Simulation summary

We ran r²SCAN+rVV10 on triclinic CsCuIBr₆ (P1) and found that its electron effective mass at 10° from c* is 16 m₀ and its electron effective mass along a direction 11° from [110] is 31 m₀.

When orthorhombic CsLu₂Cu₃Se₅ (Cmcm) is calculated with DFT-r2SCAN, the electron effective mass along [100] is 0.23 m₀, the electron effective mass along b is 1.4 m₀ and the electron effective mass along c is 1.7 m₀.

When orthorhombic FrCdCmSe₃ (Cmcm) is calculated with r²SCAN+rVV10, the electron effective mass along [100] is 0.27 m₀, the electron effective mass along c is 0.28 m₀ and the electron effective mass along b is 0.36 m₀.

We ran DFT-r2SCAN on YAg2GaS4 (P1) and found that its electron effective mass along a direction 14° from [101] is 0.31 m₀, its electron effective mass along a direction 18° from [11−1] is 0.33 m₀ and its electron effective mass along a direction 25° from [011] is 0.37 m₀.

When trigonal Ac₃Al₂VO₉ (P-3m1) is calculated with r²SCAN+U, the ab-plane effective electron mass is 6.5 m₀.

When SrAg2SiF8 (P2/m) is calculated with DFT-r2SCAN, the electron effective mass at 3° from c* is 0.57 m₀, the electron effective mass along b is 0.59 m₀ and the effective electron mass at 3° to the a direction is 0.70 m₀.

When trigonal BaBiAtO₆ (P312) is calculated with DFT-r2SCAN, the ab-plane effective electron mass is 3.5 m₀ and the electron effective mass along c is 1.5 m₀.

We ran r²SCAN+U on Magnéli phase V₆O₁₁ and found that its me* at 4° from b is 3.5 m₀, its effective electron mass at 29° to the a direction is 4.6 m₀ and its electron effective mass at 25° from c* is 15 m₀.

We ran r²SCAN+U+rVV10 on monoclinic LiTi₂Cl₆ (C2/m) and found that its mn* at 5° to the bc-plane normal is 6.3 m₀ and its electron effective mass along b is 29 m₀.

We ran DFT-r2SCAN on hexagonal Ba₇H₁₂I₂ (P-6) and found that its ab-plane effective electron mass is 2.4 m₀ and its electron effective mass along c is 0.78 m₀.

We ran r²SCAN+rVV10 on FrCrTe2 (R3m) and found that its ab-plane effective electron mass is 0.78 m₀ and its electron effective mass along c is 42 m₀.

When trigonal NaAgPdF₆ (P-31c) is calculated with DFT-r2SCAN, the ab-plane effective electron mass is 5.1 m₀ and the electron effective mass along c is 2.2 m₀.

We ran r²SCAN+U on monoclinic Na₂Ni(AsO₄)(CO₃) (P2₁/m) and found that its electron effective mass along b is 2.5 m₀, its electron effective mass along a direction 8° from [101] is 9.8 m₀ and its effective electron mass at 21° to the a direction is 13 m₀.

When monoclinic K₂Sc₂ZrTe₆ (C2/m) is calculated with r²SCAN+rVV10, the electron effective mass along [100] is 0.50 m₀, the electron effective mass along b is 0.51 m₀ and the effective mass of electrons along the ab-plane normal is 2.1 m₀.

We ran DFT-r2SCAN on orthorhombic NaH₂PO₄·H₂O (Pna2₁) and found that its electron effective mass along [100] is 0.53 m₀, its electron effective mass along b is 0.53 m₀ and its electron effective mass along c is 0.54 m₀.

When tetragonal KPbPuCl₆ (P4₂nm) is calculated with r²SCAN+rVV10, the ab-plane effective electron mass is 10 m₀.

When Pr5O4(TeO3)2Br3 (C2/m) is calculated with DFT-r2SCAN, the electron effective mass along b is 0.53 m₀, the effective mass of electrons along the ab-plane normal is 1.1 m₀ and the electron effective mass along [100] is 36 m₀.

We ran DFT-r2SCAN on monoclinic LiBi₂RuO₆ (P2₁/c) and found that its effective electron mass at 10° to the a direction is 2.5 m₀, its electron effective mass along b is 4.0 m₀ and its electron effective mass at 10° from c* is 6.0 m₀.

When Ba3Ho2Cu2PtO10 (C2/m) is calculated with DFT-r2SCAN, the electron effective mass along [100] is 16 m₀ and the electron effective mass along b is 18 m₀.

When C14H22O4 (P21) is calculated with r²SCAN+rVV10, the electron effective mass along [100] is 0.88 m₀, the electron effective mass along b is 3.9 m₀ and the effective mass of electrons along the ab-plane normal is 39 m₀.

When ScTaVO6 (P42nm) is calculated with r²SCAN+U, the ab-plane effective electron mass is 5.6 m₀ and the electron effective mass along c is 2.8 m₀.

When orthorhombic antimony trifluoride (SbF₃) (Imm2) is calculated with r²SCAN+rVV10, the electron effective mass along c is 1.0 m₀, the electron effective mass along [100] is 2.5 m₀ and the electron effective mass along b is 2.7 m₀.

When triclinic SiH₂SeS (P1) is calculated with r²SCAN+rVV10, the electron effective mass along [100] is 0.25 m₀, the electron effective mass along b is 0.33 m₀ and the effective mass of electrons along the ab-plane normal is 45 m₀.

When CrTa2O5N (C2/m) is calculated with r²SCAN+U, the electron effective mass along b is 0.79 m₀, the effective mass mn* for electrons 2° away from the c axis is 1.1 m₀ and the mn* at 2° to the bc-plane normal is 5.2 m₀.